Calculated properties

GGA-PBE run on TeS3 (space group Im-3m) finished: unit cell volume = 168.1 Å³, number of atoms in the cell = 8
r2SCAN+rVV10 run on BaAg2TeSe4 (space group #23) finished: unit cell volume (Z = 2) = 453.8 Å³
HSE06 hybrid DFT run on magnesium cadmium telluride (Mg2CdTe3) (space group #131) finished: unit cell volume = 510.6 Å³, number of atoms in the cell = 12
r2SCAN meta-GGA run on Y3Mg3PdAu2 (space group P-62m) finished: unit cell volume = 201.1 Å³, number of formula units Z = 1
HSE06 hybrid DFT run on scandium indium selenide (ScInSe2) (space group #8) finished: unit cell volume (8 atoms) = 205.2 Å³
GGA-PBEsol run on Sn2Si2CGe3 (space group #35) finished: unit cell volume (16 atoms) = 339.2 Å³, volume per atom = 21.20 Å³
GGA-PBEsol run on neodymium magnesium oxide (Nd2MgO3) (space group #71) finished: unit cell volume = 169.9 Å³, number of atoms in the cell = 12, volume per atom = 14.16 Å³
r2SCAN meta-GGA run on MgTeO3 (space group #148) finished: unit cell volume (hexagonal axes) = 1319 Å³, number of atoms in the cell = 90, volume per atom = 14.66 Å³
MACE-MPA-0 (machine-learned potential) run on CaPt2Al9 intermetallic (space group #191) finished: unit cell volume = 225.8 Å³, number of atoms in the cell = 12
HSE06 hybrid DFT run on Al4AsSb3 (space group R3m) finished: unit cell volume (hexagonal axes, 24 atoms) = 664.8 Å³
r2SCAN meta-GGA run on CoIr3 intermetallic (space group #221) finished: unit cell volume = 54.16 Å³, number of formula units Z = 1
PET-OMAD-S (machine-learned potential) run on sulvanite Cu3NbTe4 (space group P-43m) finished: unit cell volume = 202.4 Å³, number of atoms in the cell = 8, volume per atom = 25.31 Å³
r2SCAN meta-GGA run on HfPb2 intermetallic (space group #63) finished: unit cell volume (12 atoms) = 300.0 Å³
r2SCAN+D3(BJ) run on wolframite-type MgMoO4 finished: unit cell volume = 129.2 Å³, number of formula units Z = 2
GGA-PBEsol run on beryllium magnesium oxide (BeMgO2) (space group #122) finished: unit cell volume (Z = 4) = 145.1 Å³, volume per atom = 9.068 Å³
r2SCAN+rVV10 run on NiPd5Si3 (space group I-4m2) finished: unit cell volume (Z = 2) = 264.1 Å³
PET-OMat-S (machine-learned potential) run on face-centered cubic Hf finished: unit cell volume = 89.58 Å³, number of atoms in the cell = 4
PET-OMAD-S (machine-learned potential) run on magnesium indium bromide (MgInBr3) (space group #62) finished: unit cell volume (Z = 4) = 553.9 Å³
r2SCAN meta-GGA run on Sc2ZrNbN4 (space group P4/mmm) finished: unit cell volume = 90.24 Å³, number of atoms in the cell = 8
rSCAN run on Mg5CuIn intermetallic (space group #123) finished: unit cell volume (7 atoms) = 145.8 Å³
r2SCAN+SOC run on Y2ScHf3Ir6 (space group Immm) finished: unit cell volume = 432.0 Å³, number of formula units Z = 2
r2SCAN meta-GGA run on Rb3Pd2F7 (space group I4/mmm) finished: unit cell volume (24 atoms) = 414.2 Å³, volume per atom = 17.26 Å³
DFT-LDA run on tetragonal perovskite SrZrO3 finished: unit cell volume (Z = 4) = 268.1 Å³
r2SCAN meta-GGA run on L12 FeNi3 finished: unit cell volume = 43.40 Å³, number of atoms in the cell = 4